Formula, Symmetry, System, Theory, Adsorption energy of whole N2 in RPBE [eV]
Ca2Rh2In, "C2/c, #15", (11-1)-oriented surface, RPBE, -0.73
Fe8Ga, C2/m, (010) surface, RPBE, -0.48